First-principles data

According to r2SCAN+rVV10, Au1 Ca2 Sb1 (P4/mmm) has an imaginary dielectric function ε<sub>2</sub> (interband only) at 3 eV of 6.4 and an imaginary dielectric function ε<sub>2</sub> (interband only) at 5 eV of 6.6.

At the r2SCAN meta-GGA level, TiTa3Mn2 (P4/mmm) shows an imaginary dielectric function ε<sub>2</sub> (interband only) at 0.5 eV of 40, an imaginary dielectric function ε<sub>2</sub> (interband only) at 0.75 eV of 30, an imaginary dielectric function ε<sub>2</sub> (interband only) at 1 eV of 25, an imaginary dielectric function ε<sub>2</sub> (interband only) at 1.25 eV of 27, an imaginary dielectric function ε<sub>2</sub> (interband only) at 1.5 eV of 36 and an imaginary dielectric function ε<sub>2</sub> (interband only) at 2 eV of 29.